DFT results

| Crystal | Space group | Theory | Remark | Result |
|---|---|---|---|---|
| VI$_{2}$ | R$\bar{3}$m, no. 166 | r2SCAN+U+rVV10 | - | volume of the conventional unit cell (hexagonal axes) 587.0 Å³; number of atoms in the cell 18 |
| β-ZrSi | Cmcm, no. 63 | PET-OMat-S (machine-learned potential) | - | volume of the conventional unit cell (8 atoms) 141.7 Å³ |
| MgHgS$_{2}$ | P2$_{1}$/m, no. 11 | rev-vdW-DF2 | - | volume of the conventional unit cell 201.9 Å³; number of formula units Z 2; volume per atom 25.24 Å³ |
| orthorhombic tridymite (SiO$_{2}$) | C222$_{1}$, no. 20 | LDA | - | volume of the conventional unit cell 309.1 Å³; number of formula units Z 8 |
| Cr$_{2}$Sb$_{2}$Al$_{2}$O$_{9}$ | Pbam, no. 55 | PBE+U | - | volume of the conventional unit cell 387.6 Å³; number of formula units Z 2; volume per atom 12.92 Å³ |
| CdHg$_{3}$S$_{4}$ | P$\bar{4}$3m, no. 215 | AM05 | - | volume of the conventional unit cell (8 atoms) 206.3 Å³ |
| MgRuNiAl | F-43m | HSE06 | - | volume of the conventional unit cell (Z = 4) 209.4 Å³ |
| TiRu$_{2}$O$_{6}$ | P2$_{1}$/c, no. 14 | r²SCAN | - | volume of the conventional unit cell (Z = 8) 750.2 Å³ |
| MgZrCoIn | P4/nmm, no. 129 | PET-OMat-S (machine-learned potential) | - | volume of the conventional unit cell (Z = 2) 149.2 Å³ |
| francium sodium bismuth bromide Fr2NaBiBr6 | Fm-3m, #225 | HSEsol | - | volume of the conventional unit cell 1485 Å³; number of formula units Z 4; volume per atom 37.12 Å³ |
| CaIn$_{2}$Bi$_{5}$ | I4/mmm, no. 139 | r2SCAN+rVV10 | - | volume of the conventional unit cell (16 atoms) 471.8 Å³ |
| BaAgP | P63/mmc | r²SCAN | - | volume of the conventional unit cell 157.0 Å³; number of atoms in the cell 6; volume per atom 26.17 Å³ |
| alpha-V2O5 | Pmmn | r2SCAN+D3 | - | volume of the conventional unit cell (Z = 2) 174.2 Å³; volume per atom 12.44 Å³ |
| Sr$_{2}$HfMnO$_{6}$ | P4/mmm, no. 123 | SevenNet-l3i5 (machine-learned potential) | not the ground state | volume of the conventional unit cell 131.3 Å³; number of formula units Z 1; volume per atom 13.13 Å³ |
| Ge$_{2}$SeS | Pmc2$_{1}$, no. 26 | r2SCAN+D4 | - | volume of the conventional unit cell (8 atoms) 181.0 Å³ |
| CsTl$_{3}$Pb$_{4}$Br$_{12}$ | Pm, no. 6 | AM05 | - | volume of the conventional unit cell 737.4 Å³; number of formula units Z 1 |
| VB | Pnma, no. 62 | r²SCAN | - | volume of the conventional unit cell 72.13 Å³; number of formula units Z 4 |
| MnTcO4 | I41md | r²SCAN | - | volume of the conventional unit cell (24 atoms) 243.1 Å³; volume per atom 10.13 Å³ |
| Al$_{5}$GaNP$_{3}$As$_{2}$ | Pm, no. 6 | HSE06 | - | volume of the conventional unit cell (12 atoms) 230.4 Å³ |
| SrCdSn$_{2}$Cl$_{8}$ | P$\bar{1}$, no. 2 | r2SCAN+rVV10 | - | volume of the conventional unit cell (Z = 1) 343.8 Å³; volume per atom 28.65 Å³ |
| BaSrCaPt$_{3}$ | Cmcm, no. 63 | r2SCAN+rVV10 | - | volume of the conventional unit cell (24 atoms) 644.9 Å³ |
| Pt$_{2}$Nb$_{2}$MoWS$_{12}$ | C2, no. 5 | rev-vdW-DF2 | - | volume of the conventional unit cell (36 atoms) 673.4 Å³ |
| BaLu$_{2}$As$_{2}$ | I4/mmm, no. 139 | PET-MAD-S 1.6 (machine-learned potential) | - | volume of the conventional unit cell (Z = 2) 288.5 Å³ |
| Hf$_{3}$W$_{3}$C$_{2}$N$_{4}$ | P321, no. 150 | r²SCAN | - | volume of the conventional unit cell (Z = 1) 133.1 Å³ |